[HSEsol] CsAuSb (space group #63): calculated energy band gap = 1.26 eV